DFT results

- CuTe in P-3m1: r2SCAN+rVV10 resistivity times mean free path along worst axis 40.8 ×10⁻¹⁶ Ω m²
- Ge$_{2}$InO$_{7}$Tb in C2, monoclinic: r2SCAN density 5.96 g/cm³, energy above competing phases 9 meV/atom
- Ba$_{2}$O$_{6}$RuTl in C2/m, monoclinic: r2SCAN volume 14.5 Å³/atom
- AgMgUS4 in Imma: r2SCAN sizes of spin moments (with spin-orbit coupling, U) 1.11 μB
- Ba3Pb2(BO3)3Br in C2221: r2SCAN shifted to the HSE06 gap + spin-orbit coupling onset of direct absorption at 1 per μm 3.95 eV, calculated onset above band gap 0.24 eV, onset of direct absorption at 10 per μm 4.31 eV, direct absorption at 589 nm 0.00 per μm, efficiency of an ideal solar cell 0.5 μm thick by direct absorption 0.1 %
- GaSc$_{2}$Zn in P4/mmm, tetragonal: rev-vdW-DF2 formation energy -0.54 eV/atom
- 4H-silicon carbide, F$_\text{C}$–C$_\text{Si}$ center: r2SCAN metastable transition level above valence band (-2/-3) 2.73 eV
- As$_{4}$Ni$_{7}$Y$_{3}$ in C2/m, monoclinic: r2SCAN volume 15.1 Å³/atom
- CeLi$_{2}$N$_{2}$ in P$\bar{3}$m1, trigonal, electron transport: HSE06 + spin-orbit coupling (remark: The electrons are so heavy that they may hop rather than move in bands, which the calculation assumes) Seebeck coefficient at 300 K (doping 1e+18 per cm³) -813 μV/K, Seebeck coefficient at 300 K (doping 1e+19 per cm³) -614 μV/K, Seebeck coefficient at 300 K (doping 1e+20 per cm³) -416 μV/K, Seebeck coefficient at 300 K (doping 1e+21 per cm³) -221 μV/K
- AuNiRhZn$_{3}$Zr$_{3}$ in P$\bar{6}$, hexagonal: r2SCAN bulk modulus 143 GPa
- Na$_{8}$P$_{4}$V in Fd$\bar{3}$m, cubic: HSE06 calculated gap of one spin 2.25 eV
- 4H-aluminum nitride, N$_\text{i}$ center: r2SCAN with HSE06 band edges (remark: further charges may be stable) emission width at 300 K (hole capture at charge -1) 0.71 eV